{"formula": "AgScSe2", "sg": "P3m1", "xc": "PBEsol+U", "atomic volume [Å^3/atom]": 23.0}
{"formula": "Rb3Ac2BiS6", "sg": "C2/m", "case": "substitutional Sn impurity at the Bi site (SnBi), in the growth that favours it most", "xc": "r2SCAN+rVV10 with HSE06 band edges", "defect formation energy of the +1 charge state for E_F at the valence band edge [eV]": -0.72, "defect formation energy of the 0 charge state for E_F at the valence band edge [eV]": 0.77, "defect formation energy of the -1 charge state for E_F at the valence band edge [eV]": 2.39}
{"formula": "CdHgV2O6", "sg": "P1", "case": "P1 order with 50% unlike pairs", "xc": "AM05", "remark": "doubtful: it includes the strain energy of another functional's geometry", "formation energy per atom [eV atom⁻¹]": -1.82}
{"formula": "BaZnS2", "sg": "Pnma", "xc": "r2SCAN+rVV10", "C44 [GPa]": 27.5, "C55 [GPa]": 21.6, "C66 [GPa]": 25.4}
{"formula": "Cs2KFeF6", "sg": "Fm-3m", "case": "(100) surface, ending in F over 2 Cs and, on the other side, ending in KFeF4 over F", "xc": "r2SCAN+U", "mean surface excess energy per unit area [J/m²]": 0.40, "energy of occupied surface states above the valence band maximum [eV]": 0.53, "lowest empty surface level below the bottom of the conduction band [eV]": 0.22, "mean direction-averaged surface stress (tensile positive) [N/m]": 0.5}
{"formula": "ZrV4Ru5", "sg": "P4/mmm", "xc": "r²SCAN", "free-carrier plasma frequency [eV]": 3.74, "root-mean-square Fermi velocity [×10⁵ m/s]": 2.97, "resistivity–mean free path product (ρλ) [×10⁻¹⁶ Ω m²]": 12.0, "smallest intraband plasma frequency [eV]": 2.07, "ω_p,max [eV]": 4.33, "electrical resistivity times electron mean free path (ρ·λ) for transport along the best axis [×10⁻¹⁶ Ω m²]": 9.10}
{"formula": "NaSn2F5", "sg": "P42/nbc", "xc": "r²SCAN", "r2SCAN gap without SOC [eV]": 3.85}
{"formula": "TiCrGaC", "sg": "P-6m2", "xc": "r²SCAN", "mean ε2 over 800–2500 nm (interband only, no Drude term)": 27}
{"formula": "Pu2BrCl8", "sg": "P-1", "xc": "r2SCAN+rVV10", "conduction-band effective mass [m₀]": 15.00}
{"formula": "C12H22CdN4O14", "sg": "P-1", "xc": "r2SCAN+rVV10", "main component V_zz of the EFG tensor at Cd [×10²¹ V/m²]": -8.59, "(V_xx − V_yy)/V_zz at the Cd site": 0.63}
{"formula": "C15H13ClO5", "sg": "P-1", "xc": "HSE06", "calculated E_g (direct) [eV]": 3.25, "calculated E_gap with SO coupling [eV]": 3.22}
{"formula": "K2ZnTe2", "sg": "Ibam", "case": "holes", "xc": "r2SCAN with spin–orbit coupling", "thermoelectric power (TEP) at 900 K with doping of 1e+18 per cubic centimetre [uV/K]": 717, "thermoelectric power (TEP) at 900 K with doping of 1e+19 per cubic centimetre [uV/K]": 519, "thermoelectric power (TEP) at 900 K with doping of 1e+20 per cubic centimetre [uV/K]": 322, "thermoelectric power (TEP) at 900 K with doping of 1e+21 per cubic centimetre [uV/K]": 133}
{"formula": "CrVF8", "sg": "P-1", "xc": "r2SCAN+U", "magnetic moment per atom [μB per atom]": 0.00}
{"formula": "La2PtSn4", "sg": "Amm2", "xc": "r²SCAN", "free-carrier plasma frequency [eV]": 3.61, "root-mean-square Fermi velocity [×10⁵ m/s]": 5.95, "resistivity–mean free path product (ρλ) [×10⁻¹⁶ Ω m²]": 23.7, "smallest intraband plasma frequency [eV]": 2.72, "ω_p,max [eV]": 4.01, "electrical resistivity times electron mean free path (ρ·λ) for transport along the best axis [×10⁻¹⁶ Ω m²]": 19.1}
{"formula": "MgAl2O4 spinel", "case": "electron transport", "xc": "r2SCAN with spin–orbit coupling", "thermoelectric power (TEP) at 900 K with doping of 1e+18 per cubic centimetre [uV/K]": -517, "thermoelectric power (TEP) at 900 K with doping of 1e+19 per cubic centimetre [uV/K]": -321, "thermoelectric power (TEP) at 900 K with doping of 1e+20 per cubic centimetre [uV/K]": -142}
{"formula": "MgSnN2", "sg": "I-42d", "case": "substitutional Al impurity at the Sn site (AlSn)", "xc": "r2SCAN with HSE06 band edges", "remark": "further charges may be stable", "(1-/0) charge transition level above the VBM [eV]": 0.71, "(1-/0) charge transition level below the CBM [eV]": 1.46}
{"formula": "Cd4S3Te", "sg": "Pm", "xc": "r²SCAN", "remark": "without LO-TO splitting", "highest-frequency Γ mode without LO–TO splitting [1/cm]": 281}
{"formula": "HfCo2RuB", "sg": "P4/mmm", "xc": "r²SCAN", "hafnium 5d density of states at the Fermi energy per eV per hafnium atom": 0.065, "cobalt 3d density of states at the Fermi energy per eV per cobalt atom": 0.61, "ruthenium 4d density of states at the Fermi energy per eV per ruthenium atom": 0.43, "boron 2p density of states at the Fermi energy per eV per boron atom": 0.039}
{"formula": "cubic Nb3Sn(111)/cubic CeO2(111)", "xc": "r2SCAN+rVV10 with HSE06 band edges", "remark": "this method failed a lab check: a barrier's change between two metals on one substrate", "Schottky barrier height for electrons [eV]": 0.70, "Schottky barrier height for holes [eV]": 2.77}
{"formula": "orthorhombic ScGe(010)/tetragonal Cu2WS4(001)", "xc": "r2SCAN+rVV10 with HSE06 band edges", "remark": "this method failed a lab check: a barrier's change between two metals on one substrate", "Schottky barrier height for electrons [eV]": 0.474, "Schottky barrier height for holes [eV]": 1.83}
{"formula": "ordered In0.5Al0.5Sb", "sg": "I-42d", "case": "Sb-on-Al antisite (SbAl), in the growth that favours it most", "xc": "r2SCAN+rVV10 with HSE06 band edges", "defect formation energy of the +2 charge state for E_F at the valence band edge [eV]": 0.38, "defect formation energy of the +1 charge state for E_F at the valence band edge [eV]": 0.80, "defect formation energy of the 0 charge state for E_F at the valence band edge [eV]": 1.61, "defect formation energy of the -1 charge state for E_F at the valence band edge [eV]": 2.99, "defect formation energy of the -2 charge state for E_F at the valence band edge [eV]": 4.45, "defect formation energy of the -3 charge state for E_F at the valence band edge [eV]": 6.23}
{"formula": "Ba5Pd2Sb", "sg": "I4/mcm", "xc": "r²SCAN", "absolute value of eQV_zz/h at the antimony nucleus [MHz]": 17.8, "highest ν_NQR(Sb) [MHz]": 5.33}
{"formula": "Ca2MnF6", "sg": "P42/mnm", "xc": "r2SCAN+U", "conduction-band effective mass [m₀]": 0.59}
{"formula": "AgGaGeSe4", "sg": "I-4", "xc": "r2SCAN and r2SCAN+rVV10", "remark": "signs depend on the cell's orientation", "ionic part of the EO coefficient r41 [pm/V]": 1.92, "ionic part of the EO coefficient r63 [pm/V]": 0.09, "ionic part of the EO coefficient r51 [pm/V]": -0.06, "ionic part of the EO coefficient r13 [pm/V]": 0.38}
{"formula": "LiHgPu2O8", "sg": "Cmmm", "xc": "r2SCAN+U", "absolute value of the spin moment μ_S at the Pu site (SOC included) [Bohr magnetons]": 1.36, "absolute value of the spin moment μ_S at the O site (SOC included) [Bohr magnetons]": 0.10, "net spin moment μ_S from a spin-orbit calculation [μB per formula unit]": 2.79}
{"formula": "Ti2GeO6", "sg": "P42/mnm", "xc": "HSE06", "calculated E_g (direct) [eV]": 2.97, "calculated E_gap with SO coupling [eV]": 2.97}
{"formula": "Ag4TeSe", "sg": "C2/c", "xc": "r²SCAN", "real relative permittivity (n² − k²) at 633 nm": 12, "dielectric loss factor ε″ at 633 nm wavelength": 9.4}
{"formula": "beta-FeSO4", "xc": "r2SCAN+U shifted to the HSE06 gap", "long-wavelength refractive index": 1.70, "electronic contribution to the dielectric constant": 2.89, "589 nm refractive index": 1.72, "Δn (long-wavelength limit)": 0.013, "589 nm birefringence": 0.013, "ν_d": 56}
{"formula": "Cs2CdSn3Se8", "sg": "P212121", "case": "vacancy on the Cs sublattice (VCs), site 4a at 0.25 0.88 0.05", "xc": "r2SCAN+rVV10 with HSE06 band edges", "remark": "further charges may be stable", "number of unpaired electrons in the 0 charge state": 1, "number of unpaired electrons in the -1 charge state": 0.00}
{"formula": "HgIn4P4S", "sg": "R3m", "xc": "r²SCAN", "conduction-band effective mass [m₀]": 0.07}
{"formula": "Sc4Hf4Zr", "sg": "C2/m", "xc": "r²SCAN", "scandium 3d density of states at the Fermi energy per eV per scandium atom": 0.82, "hafnium 5d density of states at the Fermi energy per eV per hafnium atom": 0.81, "zirconium 4d density of states at the Fermi energy per eV per zirconium atom": 0.66}
{"formula": "RbTlCdSe2", "sg": "C2/m", "xc": "r2SCAN+rVV10", "average net Bader charge per Rb atom [e]": 0.80, "average net Bader charge per Tl atom [e]": 0.40, "average net Bader charge per Cd atom [e]": 0.76, "average net Bader charge per Se atom [e]": -0.98}